When NaLi2PaS4 in P2/m, no. 10 is calculated with r2SCAN meta-GGA, the energy spacing of the two uppermost valence bands is 0.17 eV.
We ran r2SCAN+rVV10 on FrAlSe2 in C2/c, no. 15 and found that its energy spacing of the two uppermost valence bands is 0.42 eV.